Calculated properties

Q: What does DFT-r2SCAN give for Ba2AgZn6Al (space group C2/m, #12)?
A: The elastic stiffness constant C46 is -7.5 GPa.

Task: estimate the r²SCAN+rVV10 with HSE06 band edges result for the hexagonal BeO(10-10)/trigonal SrZn2As2(10-11) heterointerface.
Answer: barrier height for holes going from BeO to SrZn2As2 -4.84 eV and barrier height for electrons going from SrZn2As2 to BeO 3.66 eV

Q: What does r²SCAN+rVV10 give for Sc4GaTe3 (space group P2/c, #13)?
A: The computed energy gap is 0.00 eV.

Q: What does DFT-r2SCAN give for Ba3ZnNp2O9 (space group P-3m1, #164)?
A: The shortest Np–O distance is 2.08 Å, the shortest Zn–O distance is 2.13 Å and the shortest Ba–O distance is 2.93 Å.

Q: What does DFT-r2SCAN give for Ti2Ni2GaBi (space group I-42d, #122)?
A: The root-mean-square displacement of Ti along one axis at 298 K is 0.070 Å, the root-mean-square displacement of Ni along one axis at 298 K is 0.069 Å, the root-mean-square displacement of Ga along one axis at 298 K is 0.073 Å and the root-mean-square displacement of Bi along one axis at 298 K is 0.065 Å.

Task: estimate the DFT-r2SCAN result for the (1 0 0) face of GaRuSbO6 (space group P4_2nm, #102) (top layer O (out of 3 O), then 2 O (out of 3 O) and GaRuSb).
Answer: displacement of surface oxygen atoms away from the middle of the slab 0.12 Å

Task: estimate the HSE12s result for a neutral Sn monovacancy (VSn) (site 1 of 5) in PdAu3Cu3Sn5 (space group Cm, #8) (36-atom supercell) (remark: doubtful: a label or description may not fit the structure that was computed).
Answer: near-Fermi-level density of states (DOS, window half-width ≈ 0.4 eV) 0.348 states/eV per atom

Task: estimate the DFT-r2SCAN result for Y3Ag2Al9 (space group Immm, #71).
Answer: real part of the relative permittivity at 633 nm 2.0 and imaginary part of the dielectric constant at a wavelength of 633 nm 31

Task: estimate the DFT-PBEsol result for K2PdF3Br (space group Amm2, #38).
Answer: G_VRH 10.14 GPa, Young's modulus E in the Hill approximation 26.30 GPa, νH 0.296, aggregate compressional wave velocity VP 3.033 km/s and transverse elastic wave velocity in the polycrystal 1.631 km/s

Q: What does r²SCAN+D3(BJ) give for C18H4Cl4P4S4 (space group P-1, #2)?
A: The E_f is 0.10 eV atom⁻¹.

Task: estimate the DFT-r2SCAN result for Ta3WMo (space group C2/m).
Answer: V/N 17.0 Å^3/atom

Task: estimate the r²SCAN+rVV10 result for C15H14CoN2O4 (space group P-1, #2).
Answer: Vzz(Co) -16.1 ×10²¹ V/m², (Vxx − Vyy)/Vzz at the Co site 0.14, magnitude of CQ(Co) 164 MHz and Co NQR frequency ν_NQR (highest line) 35.1 MHz

Q: What does r²SCAN+rVV10 give for RbNa2NbBr8 (space group P-1, #2)?
A: The average Bader volume per Rb atom is 30.6 Å3, the average Bader volume per Na atom is 9.9 Å3, the average Bader volume per Nb atom is 12.1 Å3 and the average Bader volume per Br atom is 40.5 Å3.

Task: estimate the DFT-HSE06 result for Tl5AsS4Cl2 (space group Amm2).
Answer: computed direct band gap 2.07 eV, computed band gap with SOC 1.82 eV and computed spin-orbit-corrected direct band-gap energy 1.97 eV

Q: What does DFT-HSE06 give for Al at the Si position (AlSi) in amorphous Si–N–O (40 at.% Si, 40 at.% N and 20 at.% O) (mean across sites) (remark: this method missed its lab check in oxides; a learned potential made the glass; only 2 of 6 sites gave a value)?
A: The Et − EV, vertical transition 0 → -1 is 2.13 eV and the energy separation from the vertical 0 → -1 level up to the conduction band edge is 2.83 eV.

Task: estimate the r²SCAN+U result for Cs2Ce3Br8 (space group P-1, #2).
Answer: shortest Ce–Br distance 3.00 Å and shortest Cs–Br distance 3.49 Å

Q: What does DFT-r2SCAN give for Mg4Pd3Zn (space group P4/mmm, #123)?
A: The ρλ along the worst axis is 15.1 ×10⁻¹⁶ Ω m².

Task: estimate the r²SCAN with spin–orbit coupling result for Ba2SrTe3 (space group P-3m1, #164).
Answer: a-axis Seebeck coefficient αa (undoped, T = 900 K) -319 μV/K

Q: What does DFT-PBEsol give for MgCdTe2 (space group P-4m2)?
A: The C13 is 33.61 GPa, the C33 is 48.24 GPa, the C44 is 17.79 GPa, the νH is 0.352, the aggregate compressional wave velocity VP is 3.412 km/s and the transverse elastic wave velocity in the polycrystal is 1.632 km/s.

Task: estimate the DFT-r2SCAN result for CaYPd2In4 (space group Amm2, #38).
Answer: absorptive part of the interband relative permittivity at 3 eV 11 and absorptive part of the interband relative permittivity at 5 eV 5.8

Task: estimate the r²SCAN+rVV10 result for the (0 0 1) face of AgHg2GaSe4 (space group I-42m, #121) (top layer half a plane of Hg, then 2 Se).
Answer: directionally averaged tensile surface stress 0.4 N/m

Q: What does DFT-r2SCAN give for the (1 0 0) face of ZnSeO3 (space group Pbca, #61) (top layer O, then Se, from the bulk band edges)?
A: The E_vac − E_VBM is 7.58 eV.

Task: estimate the r²SCAN+rVV10 result for TiNbTe4 (space group P2/m, #10).
Answer: orbital-resolved DOS at EF for Ti 3d (eV⁻¹ per Ti atom) 1.14, orbital-resolved DOS at EF for Nb 4d (eV⁻¹ per Nb atom) 1.39, orbital-resolved DOS at EF for Te 5s (eV⁻¹ per Te atom) 0.009 and orbital-resolved DOS at EF for Te 5p (eV⁻¹ per Te atom) 0.21

Task: estimate the r²SCAN with HSE06 band edges result for Sb at the Ge position (SbGe) in ordered Ge0.4375Si0.5625 (space group Pm, #6) (Wyckoff 1a (0.63, 0, 0.63), at the chemical potential limit that most favors the defect) (remark: further charges may be stable).
Answer: defect formation energy E^f for a mid-gap Fermi level 0.74 eV

Q: What does SCAN give for RuBi2 (space group Pnnm, #58)?
A: The E_f is 0.12 eV atom⁻¹.

Task: estimate the DFT-PBEsol result for KFePb2O6 (space group R3, #146) (remark: not the ground state; without LO-TO splitting).
Answer: maximum zone-center phonon frequency (no LO-TO splitting) 595 cm^-1

Task: estimate the r²SCAN+rVV10 result for Ba2NiPt (space group R3m, #160).
Answer: E_f -0.41 eV atom⁻¹

Task: estimate the LAK result for Ru7Cu (space group Fm-3m, #225) (remark: doubtful).
Answer: near-Fermi-level density of states (DOS, window half-width ≈ 0.2 eV) 1.387 states/eV per atom

Q: What does r²SCAN+rVV10 give for amorphous Al76Hf24 oxide (remark: a learned potential made the glass)?
A: The Cahill-Pohl lower limit to the thermal conductivity at room temperature is 1.2 W/(m·K), the glass-limit thermal conductivity from Cahill's formula for T ≫ ΘD is 1.5 W/(m·K), the longitudinal elastic wave speed is 6.44 km/s and the transverse sound speed cT is 3.48 km/s.

Q: What does DFT-r2SCAN give for La2Ni4InPb (space group P2/m, #10) (superlattice with a 2 + 2 repeat)?
A: The E_f is -0.41 eV atom⁻¹.

Q: What does DFT-r2SCAN give for FeNi2Rh5 (space group I4/mmm)?
A: The real part of the relative permittivity at 633 nm is -23 and the imaginary part of the dielectric constant at a wavelength of 633 nm is 33.

Task: estimate the r²SCAN with spin–orbit coupling result for Heusler ScCo2Sn.
Answer: orbital magnetic moment of cobalt with spins along c 0.046 μB and local orbital moment on Co for spin quantisation along the a axis 0.053 μB